crystal & space group & method & result \\
\hline
Mg-Ir-Al compound Mg6Ir7Al16 & Fm-3m, cubic & r2SCAN & unit cell volume (116 atoms) 1842 Å³; volume per atom 15.88 Å³ \\
francium manganese phosphide (FrMnP) & P4/nmm, tetragonal & r²SCAN+rVV10 & unit cell volume 167.9 Å³; number of formula units Z 2 \\
iron nickel telluride (Fe2NiTe3) & R-3c, rhombohedral & r2SCAN & unit cell volume (hexagonal axes) 628.9 Å³; number of atoms in the cell 36 \\
Sc6Zn2CO & Fm-3m & MS0 & unit cell volume 702.4 Å³; number of formula units Z 4 \\
wurtzite AlP & P63mc & MACE-MPA-0 (machine-learned potential) & unit cell volume 83.18 Å³; number of formula units Z 2 \\
alpha-CdSO4 & - & HSE06 & unit cell volume (12 atoms) 151.6 Å³ \\
NbSi4C5 & P3m1, trigonal & PBEsol & unit cell volume 110.6 Å³; number of atoms in the cell 10 \\
HfZrSi2O8 & Pmm2 & PBE+D3(BJ) & unit cell volume 132.5 Å³; number of formula units Z 1 \\
Ba3Na3AsSb2 & P-62m, hexagonal & HSE06 & unit cell volume (9 atoms) 305.1 Å³ \\
Tc-Ni-Ga-Al compound Tc3Ni9Ga3Al & P4/mmm, tetragonal & r2SCAN & unit cell volume 192.3 Å³; number of formula units Z 1 \\
strontium tin iodide (Sr2SnI6) & R-3m, rhombohedral & r²SCAN+rVV10 & unit cell volume (hexagonal axes, Z = 3) 1181 Å³ \\
TcIr4PtBe4 & P4/mmm & PBEsol & unit cell volume 114.2 Å³; number of formula units Z 1; volume per atom 11.42 Å³ \\
lanthanum gold germanide (La2Au5Ge3) & Ibam, orthorhombic & r2SCAN & unit cell volume 851.2 Å³; number of formula units Z 4 \\
Ga2In2Se3Te & R3m, rhombohedral & LDA & unit cell volume (hexagonal axes) 654.3 Å³; number of formula units Z 3 \\
vanadium titanium carbide (VTiC2) & P-6m2, hexagonal & PBE & unit cell volume 38.42 Å³; number of formula units Z 1 \\
BeSiAs2 & Pmn21, orthorhombic & SevenNet-0 (machine-learned potential) & unit cell volume 154.2 Å³; number of atoms in the cell 8; volume per atom 19.28 Å³ \\
LiBaB9O15 & R-3c & PBE+D3 & unit cell volume (hexagonal axes) 1811 Å³; number of formula units Z 6 \\
TiBaAs2O8 & C2/m, monoclinic & LDA & unit cell volume (24 atoms) 338.9 Å³; volume per atom 14.12 Å³ \\
AlB2-type MgB2 & P6/mmm & PBE & unit cell volume (3 atoms) 28.88 Å³; volume per atom 9.628 Å³ \\
Zr6GaBi2 & P-62m & r2SCAN & unit cell volume (9 atoms) 205.6 Å³ \\
Ti6SiBi2 & P-62m & r2SCAN & unit cell volume 167.7 Å³; number of atoms in the cell 9 \\
La-Ni-Al compound LaNi2Al2 & P4/nmm, tetragonal & r2SCAN & unit cell volume 175.6 Å³; number of formula units Z 2; volume per atom 17.56 Å³ \\
zirconium vanadium carbide (ZrVC) & C2/m, monoclinic & vdW-DF3-opt1 & unit cell volume (Z = 4) 164.2 Å³ \\
Ni3Be2Si4 & I-4m2 & r2SCAN & unit cell volume (18 atoms) 218.9 Å³ \\